DFT results

compound; space group; system; functional; average μe perpendicular to the stress direction at T = 300 K [cm²/Vs]
AlBAs2; P-4m2, no. 115; [100] axis strained uniaxially by +1%; PBEsol on HSE06 bands+SOC; 143.6